Calculated properties

According to r2SCAN+U+rVV10, Rb2CoI4 (space group P21/m, monoclinic) has an asymptotic Curie temperature of -13 K.

At the r2SCAN meta-GGA level, Eu2MgH6 (space group P-3m1) shows an in-plane electron effective mass m*ab of 0.49 m₀ and a conduction-band effective mass along c of 0.65 m₀.

At the r2SCAN meta-GGA level, LiV2C21S4 (space group P1) (remark: the magnetic order is undecided) shows a largest atomic magnetic moment of 1.35 μB, a saturation magnetic polarisation Js of 0.11 T and a magnitude of the spin polarization at the Fermi level of 71 %.

According to r2SCAN+rVV10, Ag(111) on GeO2(100) (rutile structure) (remark: this method failed a lab check: a work of adhesion's change between two substrates) has a work of separation of 0.63 J/m2, a work of adhesion (lesser of the work of separation and twice the metal surface energy) of 0.63 J/m2 and an angle of contact of 119 degrees.

At the r2SCAN meta-GGA level, MnPt6Au (space group P4/mmm, tetragonal) shows a N(EF) with SOC of 0.91 per eV per atom.

At the HSE06 hybrid DFT level, Cd3PBrI2 (space group Pm, monoclinic) shows a cell volume per atom of 36.2 Å³/atom.

According to r2SCAN meta-GGA, Sc3Al5O12 (space group Ia-3d, cubic) has a bulk modulus of 194 GPa.

At the r2SCAN and r2SCAN+rVV10 level, NaGaCl4 (space group P212121, orthorhombic) shows a highest linear electro-optical (Pockels) coefficient of 0.40 pm/V, a (n³r)_max of 1.77 pm/V and a highest n³r normalized by the relative permittivity in the field direction of 0.32 pm/V.

Experiment gives Ga0.2Al0.8Sb (alloy, F-43m) a band gap of 1.49 eV (300 K, cast ingot, p-type 8.6e17 to 2.8e18 cm-3, optical). At the HSE06 hybrid DFT level, ordered Ga0.2Al0.8Sb (space group Imm2, orthorhombic) shows a calculated Eg of 1.57 eV.

According to r2SCAN meta-GGA, LaGaSe2 (space group P21, monoclinic) has a formation energy per atom of -1.55 eV/atom.

At the r2SCAN meta-GGA level, Sr4BiO7 (space group P21) shows a net magnetic moment μ of 0.08 μ_B/atom.

At the r2SCAN meta-GGA level, YFe2Al (space group Pmma, orthorhombic) shows an interband ε2 at 0.5 eV of 61, an interband ε2 at 0.75 eV of 49, an interband ε2 at 1 eV of 39, an interband ε2 at 1.25 eV of 26, an interband ε2 at 1.5 eV of 23 and an interband ε2 at 2 eV of 19.